{"formula": "GePbS2", "sg": "Amm2", "xc": "r²SCAN+rVV10", "unit-cell volume (8 atoms) [Å³]": 180.5}
{"formula": "CuKSe", "sg": "P6_3/mmc", "xc": "r²SCAN+rVV10", "unit cell volume (6 atoms) [Å³]": 141.3, "volume per atom [Å³]": 23.55}
{"formula": "S3SeW2", "sg": "Pm", "xc": "PBE+D3(BJ)", "unit cell volume [Å³]": 216.9, "number of formula units Z": 2}
{"formula": "Ba3S7Sn2", "sg": "P2_1/c", "xc": "r²SCAN+rVV10", "unit cell volume [Å³]": 1381, "number of formula units Z": 4}